[r²SCAN] Ba5Ag6 [Cmmm]: unit-cell volume (Z = 2) = 766.9 Å³, volume per atom = 34.86 Å³
[r²SCAN+rVV10] B4CN4 [Cm]: unit-cell volume = 951.5 Å³, number of atoms in the cell = 108
[GGA-PBE] 2H-SiC: unit-cell volume (Z = 2) = 42.28 Å³
[r²SCAN+SOC] Y2PtZn [Amm2]: unit-cell volume = 181.1 Å³, number of atoms in the cell = 8
[r²SCAN] Ca9Ge [I4/mmm]: unit-cell volume = 830.0 Å³, number of formula units Z = 2
[r²SCAN] Hf2ZrSiO8 [P-42m]: unit-cell volume = 124.8 Å³, number of atoms in the cell = 12, volume per atom = 10.40 Å³
[GGA-PBE] GeTiO3 [P4mm]: unit-cell volume = 66.24 Å³, number of formula units Z = 1
[MS2] Zn5Se2Te3 [I-4m2]: unit-cell volume = 515.2 Å³, number of formula units Z = 2, volume per atom = 25.76 Å³
[EAM (force field)] PtCu2 [C2/m]: unit-cell volume = 145.2 Å³, number of atoms in the cell = 12
[GGA-PBE] Ba2ZrTiO6 [Fm-3m]: unit-cell volume (40 atoms) = 567.9 Å³
[GGA-PBEsol] La4Ag2MgGa [R-3m]: unit-cell volume (hexagonal axes) = 649.9 Å³, number of atoms in the cell = 24
[r²SCANh] MgBeHg2Te4 [I-42m]: unit-cell volume (16 atoms) = 497.7 Å³
[PBE+D3(BJ)] WSeTe [P-6m2]: unit-cell volume = 131.8 Å³, number of atoms in the cell = 6
[r²SCAN] HfNbMo2N4 [P3m1]: unit-cell volume (8 atoms) = 84.50 Å³
[r²SCAN] Ba2SrCaSeS3 [Pm]: unit-cell volume = 239.4 Å³, number of formula units Z = 1
[rSCAN] CaGe2Ir2 [I4/mmm]: unit-cell volume = 185.8 Å³, number of atoms in the cell = 10
[DFT-LDA] 9R-ZnS [R3m]: unit-cell volume (hexagonal axes, Z = 9) = 336.0 Å³
[HSE] Na2Zn3Ge3P4S4 [P-4]: unit-cell volume (Z = 1) = 350.7 Å³, volume per atom = 21.92 Å³
[HSE] Zn2Sb2O7 [C2/m]: unit-cell volume (22 atoms) = 318.9 Å³
[SevenNet-l3i5 (machine-learned potential)] CsO4Br [F-43m]: unit-cell volume = 592.2 Å³, number of atoms in the cell = 24
[AM05] KMgAs [P63mc]: unit-cell volume = 198.7 Å³, number of formula units Z = 2
[r²SCAN] Ca3Ir2Si3 [Pnma]: unit-cell volume = 652.2 Å³, number of atoms in the cell = 32
[GGA-PBE] BiSc2F9 [Cmmm]: unit-cell volume (24 atoms) = 463.7 Å³, volume per atom = 19.32 Å³
[SevenNet-l3i5 (machine-learned potential)] HfSSe [Pnma]: unit-cell volume (Z = 4) = 258.0 Å³, volume per atom = 21.50 Å³
[r²SCAN] zinc-blende CdSe [F-43m]: unit-cell volume = 231.3 Å³, number of formula units Z = 4
[PET-OMAD-S (machine-learned potential)] MgGeS3 [R-3]: unit-cell volume (hexagonal axes, Z = 6) = 562.4 Å³
[GGA-PBEsol] Y4C2SeS [R3m]: unit-cell volume (hexagonal axes, 48 atoms) = 915.7 Å³
[GGA-PBEsol] InGaAl4Sb2As4 [C2/m]: unit-cell volume = 498.5 Å³, number of formula units Z = 2
[OFR2] La3SnO [Pm-3m]: unit-cell volume = 125.5 Å³, number of formula units Z = 1, volume per atom = 25.10 Å³
[r²SCAN+D3(BJ)-ATM+SOC] Nb3AuN [Pm-3m]: unit-cell volume (5 atoms) = 75.57 Å³, volume per atom = 15.11 Å³
[GGA-PBE] TaNb2P3 [Amm2]: unit-cell volume (Z = 2) = 192.0 Å³
[SevenNet-0 (machine-learned potential)] Cd2Mg2SSe3 [P3m1]: unit-cell volume = 220.5 Å³, number of formula units Z = 1